Computed values

tetragonal CuAl₃As₂S₂ in No. 115 | DFT (PBEsol) | volume of the conventional unit cell 162.7 Å³ | number of formula units Z 1 | volume per atom 20.34 Å³
orthorhombic perovskite yttrium orthoscandate | DFT (r2SCAN) | volume of the conventional unit cell (20 atoms) 245.0 Å³ | volume per atom 12.25 Å³
rhombohedral Cs₂RbInCl₆ in No. 148 | r2SCAN+rVV10 | volume of the conventional unit cell (hexagonal axes, 30 atoms) 1008 Å³
ε-Cu₃Sn in No. 63 | r2SCAN+D3 | volume of the conventional unit cell (80 atoms) 1095 Å³